First-principles data

Within r2SCAN, ZnNi<sub>3</sub>N (No. 221) is found to have a nearest neighbours (Ni–N) of 1.86 Å and a nearest neighbours (Ni–Zn) of 2.63 Å.

Within MPB, on r²SCAN with the gap of HSE06, MoZnO<sub>4</sub> (No. 12) is found to have a least pitch of two waveguides at 450 nm of 736 nm.

Within r²SCAN+rVV10 with HSE06 band edges, the InPO<sub>4</sub>(011)/K<sub>2</sub>S<sub>3</sub>(010) heterojunction is found to have a valence offset (film less substrate) of -2.22 eV and a conduction offset (film less substrate) of -0.06 eV.

SrAl9ZrO15(BO3) (P63) was studied in r2SCAN, where its magnetic moment equals 0.00 μB/atom.

Within HSE06, Mo<sub>2</sub>WTaAs<sub>4</sub> (No. 38) is found to have a calculated band gap of 0.00 eV.

Within HSE06, Sc4AsSb3 (Cmmm) is found to have an elastic Debye temperature of 330.3 K.

SrZnCoF6 (P-31c) was studied in r²SCAN+U, where its mean Bader charge (Sr) equals 1.75 e, its mean Bader charge (Zn) equals 1.51 e, its mean Bader charge (Co) equals 1.54 e and its mean Bader charge (F) equals -0.80 e.

Within r2SCAN, In<sub>4</sub>Ir<sub>2</sub>Y<sub>5</sub> (No. 55) is found to have a resistivity times mean free path along worst axis of 37.4 ×10⁻¹⁶ Ω m².

AlZnLaGe<sub>2</sub> (No. 156) was studied in r2SCAN, where its bulk modulus equals 73 GPa.

Within HSE06, chalcopyrite SnZnN<sub>2</sub> is found to have a calculated least direct gap of 1.19 eV and a calculated band gap with spin-orbit coupling of 1.19 eV.

Ga<sub>3</sub>La<sub>2</sub>Ge<sub>2</sub> (No. 12) was studied in r2SCAN (remark: metallic, and in good metals electrons carry most of the heat), where its bulk over shear modulus equals 1.90, its longitudinal sound speed equals 4.25 km/s, its transverse sound speed equals 2.36 km/s, its mean sound speed equals 2.63 km/s, its Debye temperature equals 276 K and its minimum lattice thermal conductivity equals 0.62 W/(m K).

W<sub>2</sub>InCuO<sub>8</sub> (No. 15) was studied in HSE06, where its calculated least direct gap equals 1.75 eV, its calculated band gap with spin-orbit coupling equals 1.67 eV and its calculated least direct gap with spin-orbit coupling equals 1.72 eV.

Within r²SCAN+U+rVV10, CoCaCs<sub>2</sub>Cl<sub>6</sub> (No. 225) is found to have a magnetic moment of 0.00 μB/atom.

Within r²SCAN+U and HSE06, Mn<sub>2</sub>Na<sub>3</sub>SbO<sub>6</sub> (No. 12) is found to have a strongest infrared line of 366 cm-1, a strongest infrared line's intensity of 951 km/mol, a total infrared intensity of 5744 km/mol and a highest polar longitudinal frequency of 628 cm-1.

Within r²SCAN+rVV10, C<sub>4</sub>H<sub>10</sub>ClF<sub>2</sub>N (No. 14) is found to have an electron effective mass of 1.10 m_e.

ZrHfAs<sub>2</sub>S<sub>2</sub> (No. 44) was studied in r2SCAN, where its formation energy equals -1.38 eV/atom.

NbCr7 (I4/mmm) was studied in r2SCAN, where its lowest optical phonon at the zone centre (negative if imaginary) equals 164.0 cm⁻¹.

A (111)-oriented surface of Ga<sub>3</sub>Ir (No. 136) (terminated by half a plane of Ga, with Ga beneath, from the bulk band edges) was studied in HSE06, where its surface electron affinity equals 4.41 eV.

Within r2SCAN, ordered Ge<sub>0.5</sub>Si<sub>0.5</sub>O<sub>2</sub> (No. 5) is found to have a formation energy of -2.37 eV/atom.

Y2Ru3PtSi4 (P-4m2) was studied in r2SCAN, where its unscreened plasma energy of free electrons equals 3.95 eV, its least unscreened plasma energy over polarisations equals 3.64 eV, its lowest plasmon equals 17.79 eV, its sunlight absorbed by an opaque piece equals 46 %, its daylight through a 10 nm film equals 27 % and its width of hyperbolic range equals 0.00 eV.

Sc<sub>2</sub>S<sub>2</sub>Se (No. 71) was studied in PET-MAD-S 1.6 (machine-learned potential), where its bulk modulus equals 56 GPa.

Within r2SCAN, IrMn<sub>3</sub>Ta<sub>2</sub> (No. 166) is found to have a bulk modulus of 177 GPa.

Within r²SCAN+rVV10, FeSi<sub>3</sub>P<sub>5</sub> (No. 1) is found to have a volume of 15.8 Å³/atom.

An yttrium vacancy in NbYO<sub>4</sub> (No. 12) (growth conditions most conducive to defect formation) was studied in r²SCAN with HSE06 band edges (remark: By its imaginary polar vibration the perfect crystal would distort at 0 K, and these numbers are for the undistorted form), where its formation energy with Fermi level in mid gap equals 2.37 eV.